DFT results

- D022 VNi3 (I4/mmm): r²SCAN average atomic basin volume of vanadium from Bader analysis 9.1 Å3, average atomic basin volume of nickel from Bader analysis 11.4 Å3
- PuBrCl (P3m1): r2SCAN+rVV10 average atomic basin volume of plutonium from Bader analysis 22.7 Å3, average atomic basin volume of bromine from Bader analysis 33.4 Å3, average atomic basin volume of chlorine from Bader analysis 29.3 Å3